## LaCuO2 (01-12) [R-3m] covered by PtSe2 (0001) [P-3m1]
r2SCAN+rVV10 results
remark: this method failed a lab check: work of separation
interfacial work of separation: 0.439 J m⁻²

## Ag(001) on TiO2-ended BaTiO3(001) (cubic perovskite structure)
r2SCAN+rVV10 results
remark: this method failed a lab check: a work of adhesion's change between two substrates
interfacial work of separation: 0.970 J m⁻²
interfacial work of adhesion (bounded above by 2γ of the metal): 0.973 J m⁻²
equilibrium wetting angle θeq: 104 degrees

## Co2AlSi2 (0001) [P-3m1] covered by Sn (101) [I4_1/amd]
r2SCAN+rVV10 results
interfacial work of separation: 1.73 J m⁻²
shortest interatomic distance across the interface: 2.62 Å
work function of Sn minus that of Co2AlSi2: -1.04 eV

## W (110)/CaTiO3 (001) (orthorhombic perovskite type) interface
r2SCAN+rVV10 results
remark: this method failed a lab check: a work of adhesion's change between two substrates
interfacial work of separation: 1.97 J m⁻²
interfacial work of adhesion (bounded above by 2γ of the metal): 1.97 J m⁻²
equilibrium wetting angle θeq: 120 degrees

## KLaTe2 (0001) [R-3m] covered by La2O3 (01-11) [P-3m1], coincidence cell 2
r2SCAN+rVV10 results
interfacial work of separation: 0.268 J m⁻²
shortest interatomic distance across the interface: 2.68 Å
interfacial dipole energy: 0.967 eV

## AlSb (110) [F-43m] covered by ZnSiAs2 (110) [I-42d]
r2SCAN+rVV10 results
interfacial work of separation: 0.85 J m⁻²
shortest interatomic distance across the interface: 2.42 Å
interfacial dipole energy: 0.22 eV

## Fd-3m MgAl2O4(110) on I4/m Ba2CaWO6(112)
r2SCAN+rVV10 results
interfacial work of separation: 1.54 J m⁻²
shortest interatomic distance across the interface: 1.95 Å
interfacial dipole energy: 1.57 eV

## MoS2 (0001) [P6_3/mmc] covered by Te2O5 (001) [P2_1]
r2SCAN+rVV10 results
interfacial work of separation: 0.23 J m⁻²
shortest interatomic distance across the interface: 2.99 Å
interfacial dipole energy: 0.02 eV

## Fm-3m K2O(110) on Cc Cu2GeSe3(010), fit 2
r2SCAN+rVV10 results
interfacial work of separation: 1.48 J m⁻²
shortest interatomic distance across the interface: 1.73 Å
interfacial dipole energy: -2.81 eV

## InGaAs2 (100) [P-4m2] [zincblende (110)] covered by MgWO4 (110) [P2/c]
r2SCAN+rVV10 results
interfacial work of separation: 0.41 J m⁻²
shortest interatomic distance across the interface: 2.24 Å
interfacial dipole energy: -0.06 eV

## Nb2Se3 (10-1) [P2_1/m] covered by Ru (0001) [P6_3/mmc]
r2SCAN+rVV10 results
interfacial work of separation: 1.90 J m⁻²
shortest interatomic distance across the interface: 2.43 Å
work function of Ru minus that of Nb2Se3: 0.28 eV

## Ta5Ge3 (110) [I4/mcm] covered by PtTe2 (0001) [P-3m1]
r2SCAN+rVV10 results
interfacial work of separation: 1.92 J m⁻²
shortest interatomic distance across the interface: 2.71 Å
work function of PtTe2 minus that of Ta5Ge3: 0.348 eV